Simulation summary

r2SCAN meta-GGA run on PtRh2O4 in P-3m1 (remark: the magnetic order is undecided) finished: total magnetic moment per formula unit = 0.99 μB
r²SCAN+rVV10 run on La2Bi7O14 in P1 finished: total magnetic moment = 0.00 μB/formula unit
r²SCAN+D4 run on Ho3O4Cl in R-3m (remark: 4f moments left out) finished: total spin moment = 0.00 μB/formula unit
DFT (PBE) run on Fe4O5 in Cmcm (remark: not the ground state) finished: net moment per formula unit = 17.00 μB
r2SCAN meta-GGA run on hexagonal Y2Fe3Rh in No. 194 finished: net magnetic moment = 6.8 μB/formula unit
r²SCAN+U run on monoclinic YCoW2O8 in No. 3 finished: net magnetic moment = 0.00 μB per formula unit
DFT (PBE) run on tetragonal CsRh2Pb6 in No. 127 finished: magnetic moment = 0.00 μB/formula unit
revTPSS run on rhombohedral NiFe in No. 166 finished: magnetic moment per formula unit = 3.23 μB